[r²SCAN] ZnS2 (space group Pa-3), (210) surface, ending in half a plane of Zn over S: Zn surface-atom displacement along the outward normal, referenced to the slab center = -0.84 Å
[r²SCAN+rVV10] Y6Bi5Se (space group C2/m), (131) surface, ending in Y6Bi5Se over Y6Bi5Se: Y surface-atom displacement along the outward normal, referenced to the slab center = -0.18 Å, Bi surface-atom displacement along the outward normal, referenced to the slab center = 0.22 Å, Se surface-atom displacement along the outward normal, referenced to the slab center = -0.10 Å
[r²SCAN] Co2Ga2Ge (space group P-3m1), (0001)-oriented surface, Ga termination above Co: Ga surface-atom displacement along the outward normal, referenced to the slab center = -0.02 Å
[r²SCAN] NbCrGe (space group P-62m), (10-10)-oriented surface, Nb termination above Ge: Nb surface-atom displacement along the outward normal, referenced to the slab center = -0.30 Å